Computed values

- AlCu₂GaTe₄ (I4̄, #82): r²SCAN + SOC (remark: The undoped crystal's own electrons and holes change the coefficient by 10 μV/K or more up to 10¹⁸ per cm³ at 900 K, and the second set's often at heavier doping and lower temperature too. Those values hang on the gap, and on giving electrons and holes the same relaxation time. r2SCAN usually makes a gap too narrow. HSE06 gives these bands a gap of 1.39 eV) intrinsic carrier concentration ni at T = 600 K 9.8e+15 per cm³, intrinsic carrier concentration ni at T = 900 K 3.5e+17 per cm³
- BaIn₂Sn₂Sr (P6₃/mmc, #194): DFT (r2SCAN) modulus of the strontium nuclear quadrupole coupling e²Qq/h 12.7 MHz, highest Sr NQR frequency 2.11 MHz, electric field gradient Vzz at In 5.04 ×10²¹ V/m², asymmetry parameter of the electric field gradient at In 0.00, modulus of the indium nuclear quadrupole coupling e²Qq/h 94.1 MHz, highest In NQR frequency 15.7 MHz
- BRh₃Sb (P1̄, #2): DFT (r2SCAN) plasma frequency ωp 2.82 eV, √⟨v_F²⟩ 3.70 ×10⁵ m/s, product of resistivity and mean free path 24.5 ×10⁻¹⁶ Ω m², minimum plasma frequency 2.02 eV, ħω_p (max) 3.53 eV, ρλ product along the best axis 16.2 ×10⁻¹⁶ Ω m²
- Ba3CaF8 (I4/mmm): DFT (r2SCAN) elastic constant C11 106 GPa, elastic constant C12 47.2 GPa, elastic constant C13 45.4 GPa, elastic constant C33 106 GPa, elastic constant C44 25.8 GPa, elastic constant C66 25.9 GPa
- CuS₂Y (C2/m, #12): DFT (r2SCAN) mh* (harmonic average over directions) 0.845 m_0, shear modulus (VRH average) 34.22 GPa, E_Hill 88.34 GPa, Voigt-Reuss-Hill Poisson ratio ν_VRH 0.291, longitudinal wave velocity of the polycrystalline aggregate 5.146 km/s
- BaCaIn2Cl6 (R3): r²SCAN+rVV10 enthalpy of formation -2.07 eV atom⁻¹
- CuZr₄ (I4/m, #87): DFT (r2SCAN) n(Zr 4d) per atom summed over filled states 3.1, mean energy of the filled zirconium 4d states measured from the Fermi level -1.45 eV, n(Cu 3d) per atom summed over filled states 9.7, mean energy of the filled copper 3d states measured from the Fermi level -3.48 eV
- F₁₁NiPt₂ (Ibam, #72): r²SCAN+U+rVV10 Pt–F nearest-neighbor distance 1.83 Å, Ni–F nearest-neighbor distance 2.03 Å
- Ba₃Ga₂In₃ (P6₃/mmc, #194), neutral In-on-Ga antisite defect, supercell of 32 atoms: DFT (r2SCAN) average displacement of first-nearest-neighbor atoms away from the defect site 0.090 Å, largest host-atom relaxation distance 0.230 Å
- CdK₂Pb (Cmcm, #63): r²SCAN + SOC (remark: The undoped crystal's own electrons and holes change the coefficient by 10 μV/K or more up to 10¹⁸ per cm³ at 300 K, up to 10²⁰ at 600 K and up to 10²⁰ at 900 K, and the second set's often at heavier doping and lower temperature too. Those values, of which some even have their sign reversed, hang on the gap, and on giving electrons and holes the same relaxation time. r2SCAN usually makes a gap too narrow. HSE06 gives these bands a gap of 0.36 eV) intrinsic carrier concentration ni at T = 300 K 5.4e+17 per cm³, intrinsic carrier concentration ni at T = 600 K 1.7e+19 per cm³, intrinsic carrier concentration ni at T = 900 K 7.2e+19 per cm³
- NiO₂Zn (Pmmm, #47): HSE06+BSE Eb^exc of the direct-exciton ground state 2.764 eV
- HgN3 (P21/c): HSE06+D3 volume 17.3 Å³/atom
- AgAsO₄Sr (Cmcm, #63), p-type carriers: r²SCAN + SOC Seebeck coefficient S at T = 300 K and doping concentration 1e+18 cm⁻³ 671 μV K⁻¹, Seebeck coefficient S at T = 300 K and doping concentration 1e+19 cm⁻³ 473 μV K⁻¹, Seebeck coefficient S at T = 300 K and doping concentration 1e+20 cm⁻³ 280 μV K⁻¹, Seebeck coefficient S at T = 300 K and doping concentration 1e+21 cm⁻³ 118 μV K⁻¹
- CoGe₂IrMg₂ (Ibam, #72): DFT (r2SCAN) calculated band gap Eg 0.00 eV
- NbO₈Sb₃ (Pc, #7): DFT (r2SCAN) (remark: without LO-TO splitting) highest optical phonon frequency at Γ 861 cm-1
- Cl₈EuSr₃ (I4/mmm, #139): r²SCAN+rVV10 average Sr vibrational frequency ωav 109 cm-1, average Eu vibrational frequency ωav 79 cm-1, average Cl vibrational frequency ωav 156 cm-1